BeSiN2 in Pmc21 / r2SCANh / total magnetic moment per formula unit: 0.00 μB
MnCoBi3 in Cmmm / PBEsol (remark: another spin order may be lower) / magnetic moment: 3.79 μB/formula unit